When ZnCdAs$_{8}$ (No. 2) is calculated with MACE-MPA-0 (machine-learned potential), the unit-cell volume is 236.3 Å³ and the number of atoms in the cell is 10. When Ba$_{2}$CdSbO$_{6}$ (No. 225) is calculated with vdW-DF2, the unit-cell volume (Z = 4) is 656.4 Å³. We ran r2SCAN+U on SrCo2GeO6 (C2/c) and found that its unit-cell volume is 486.0 Å³ and its number of formula units Z is 4. We ran r2SCAN on Sc2SnGe (C2/m) and found that its unit-cell volume is 342.1 Å³, its number of atoms in the cell is 16 and its volume per atom is 21.38 Å³.